First-principles data

formula	space group	method	result
As$_4$BeSn$_2$Zn	I$\bar{4}$, #82	DFT (r2SCAN)	cell volume (16 atoms) 379.4 Å³; volume per atom 23.71 Å³
ordered Ba$_{0.5}$Ca$_{0.5}$PdO$_3$	Amm2, #38	SevenNet-l3i5+D3(BJ) (machine-learned potential)	cell volume (20 atoms) 252.0 Å³
AgAuSe	P2$_1$, #4	r2SCAN+rVV10	cell volume 135.8 Å³; number of formula units Z 2
C$_3$Nb$_3$Ta$_2$V	P3m1, #156	DFT (r2SCAN)	cell volume (9 atoms) 121.4 Å³
ordered EuZnGe$_{0.5}$Si$_{0.5}$	P$\bar{6}$m2, #187	DFT (r2SCAN)	cell volume 134.2 Å³; number of atoms in the cell 6
ErZr4Fe5Sn5	#160	DFT-PBE	cell volume (hexagonal axes, 45 atoms) 935.5 Å³; volume per atom 20.79 Å³
Hf$_2$TiY$_2$Zr$_3$	Fmm2, #42	AM05	cell volume 744.3 Å³; number of formula units Z 4
Hf$_2$NiTi	P4/mmm, #123	DFT (r2SCAN)	cell volume (4 atoms) 70.44 Å³; volume per atom 17.61 Å³
Mn5O8	C2/m	r2SCANh	cell volume (Z = 2) 268.3 Å³
LiZn2AlSe4	#82	PET-MAD-S 1.6 (machine-learned potential)	cell volume (Z = 2) 363.9 Å³; volume per atom 22.75 Å³
hcp Pd	P63/mmc	DFT (r2SCAN)	cell volume (2 atoms) 30.12 Å³
TaAs (tantalum monoarsenide)	I4$_1$md, #109	DFT (LDA)	cell volume (Z = 4) 134.6 Å³; volume per atom 16.83 Å³
C6Cl6	P21/c	SCAN+rVV10	cell volume 424.7 Å³; number of formula units Z 2
BaPRu$_2$Si	I4mm, #107	AM05	cell volume (10 atoms) 192.7 Å³; volume per atom 19.27 Å³
AuBe	Pm$\bar{3}$m, #221	PET-OMat-S (machine-learned potential)	cell volume (2 atoms) 25.97 Å³; volume per atom 12.99 Å³
GeLaV	P4/nmm, #129	DFT (r2SCAN)	cell volume 141.7 Å³; number of formula units Z 2; volume per atom 23.61 Å³
Cu$_3$Ni$_7$	C2/m, #12	DFT-PBEsol	cell volume (Z = 2) 212.4 Å³
Pb2SSe	P4/nmm	r2SCAN+rVV10	cell volume 220.9 Å³; number of formula units Z 2
Mg7Mn	Im-3m	DFT (r2SCAN)	cell volume (Z = 2) 339.7 Å³; volume per atom 21.23 Å³
AsC$_2$SeZr$_4$	P$\bar{6}$m2, #187	DFT-PBEsol	cell volume (8 atoms) 128.0 Å³
CaCu5-type lanthanum pentanickel	-	rev-vdW-DF2	cell volume (6 atoms) 84.48 Å³
ordered RbSnSb$_{0.5}$P$_{0.5}$	P3m1, #156	r2SCAN+rVV10	cell volume (6 atoms) 207.1 Å³
B2 LaMg	Pm$\bar{3}$m, #221	MACE-MPA-0 (machine-learned potential)	cell volume (2 atoms) 62.32 Å³; volume per atom 31.16 Å³
RbAgSc2S4	P-6m2	PET-OMAD-S (machine-learned potential)	cell volume (Z = 1) 167.9 Å³; volume per atom 20.99 Å³